Crystal  Symmetry  Theory  Result
orthorhombic HfZrTi2As2  No. 63  PET-MAD-S 1.6 (machine-learned potential)  cell volume (24 atoms) 419.8 Å³; volume per atom 17.49 Å³
2H-indium arsenide  -  GGA-PBE  unit cell volume (Z = 2) 118.6 Å³
CuHgBeAlTe4  I-4  r²SCAN  volume of the unit cell 444.5 Å³; number of atoms in the cell 16; volume per atom 27.78 Å³
L10 platinum manganese  -  r²SCAN  cell volume V (2 atoms) 29.42 Å³
triclinic LiMn2AsO6  No. 1  r2SCAN+U  unit-cell volume 200.8 Å³; number of formula units Z 2
Cs2ThSnTe4  P2/m  r2SCAN+rVV10  unit cell volume 330.0 Å³; number of atoms in the cell 8
monoclinic LaAuTe2  No. 7  HSE06  conventional cell volume (Z = 2) 307.3 Å³
cubic Sr2PbHfO6  No. 225  LDA  unit cell volume 566.5 Å³; number of atoms in the cell 40